DFT results

At the r2SCAN level, LaMgP2 [P2_1/c] shows a density of 3.90 g/cm³, an energy above competing phases of 157 meV/atom and a cohesive energy of 4.22 eV/atom. At the r2SCAN level, AgCuAl2S4 [I-4] shows a density of 3.72 g/cm³, an energy above competing phases of 15 meV/atom and a cohesive energy of 4.15 eV/atom. At the r2SCAN level, Ni5Pd2Zn [I4/mmm] shows a density of 9.903 g/cm³, a mean distance to the nearest neighbour of 2.510 Å, a lattice constant a of 3.698 Å, a lattice constant c of 14.02 Å and a mean distance from the Ni site to its 12 nearest neighbours of 2.561 Å. According to r2SCAN, calcium monocarbide (CaC) [Cmcm] has a density of 1.92 g/cm³, an energy above competing phases of 42 meV/atom, a cohesive energy of 5.04 eV/atom and a states at Fermi level of 0.22 per eV per atom. According to r2SCAN+rVV10, 77.2SiO₂–16.9CaO–5.8Al₂O₃ glass (mol%) (remark: a learned potential made the glass) has a density of 2.410 g/cm³, a Young's modulus of 68.030 GPa, a mean coordination of the cations of 4.300, a mean bond length of 1.803 Å and a formation energy of -3.061 eV/atom. At the r2SCAN+rVV10 level, a-In0.54Zn0.29Al0.11Ga0.06O1.35 (remark: a learned potential made the glass) shows a density of 6.101 g/cm³, a Young's modulus of 102.164 GPa, a mean coordination of the cations of 5.024, a mean bond length of 2.067 Å and a formation energy of -1.893 eV/atom. According to r2SCAN, Ca3MgZn3 [Imm2] has a density of 3.116 g/cm³, a mean distance to the nearest neighbour of 2.873 Å, a lattice constant a of 4.025 Å, a lattice constant b of 4.463 Å, a lattice constant c of 20.21 Å and a mean distance from the Mg site to its 3 nearest neighbours of 2.761 Å. According to r2SCAN+rVV10, a-Si0.72Na0.12Mg0.08P0.08O1.78 (remark: a learned potential made the glass) has a density of 2.325 g/cm³, a Young's modulus of 55.3 GPa, a mean coordination of the cations of 4.16, a mean bond length of 1.775 Å and a formation energy of -2.86 eV/atom. At the r2SCAN level, SrMg3SiN4 [I4_1/a] shows a density of 3.62 g/cm³, an energy above competing phases of -48 meV/atom and a cohesive energy of 4.60 eV/atom. At the rev-vdW-DF2 level, gallium monoiodide (GaI) [Cmcm] shows a density of 5.06 g/cm³ and an energy above competing phases of -33 meV/atom. According to r2SCAN+rVV10, CrZn3P4 [P2_1/c] has a density of 4.53 g/cm³, an energy above competing phases of 158 meV/atom, a cohesive energy of 3.07 eV/atom and a states at Fermi level of 0.10 per eV per atom. According to r2SCAN, MnGaB [Cmcm] has a density of 6.86 g/cm³, an energy above competing phases of 157 meV/atom, a cohesive energy of 4.24 eV/atom and a states at Fermi level of 0.27 per eV per atom.